We ran r2SCAN with the coupling to phonons on La2Zn17 (space group R-3m) and found that its Sommerfeld coefficient γ (r2SCAN, SOC-corrected where applicable) is 11.64 mJ/(mol K²). When CoNi4Zn2Si8 (space group R-3m) (spin-orbit: if heavy) is calculated with r2SCAN with the coupling to phonons, the Sommerfeld coefficient γ (r2SCAN, SOC-corrected where applicable) is 15.07 mJ/(mol K²). We ran r2SCAN with the coupling to phonons on C54 TiGe₂ (space group Fddd) and found that its Sommerfeld coefficient γ (r2SCAN, SOC-corrected where applicable) is 2.95 mJ/(mol K²).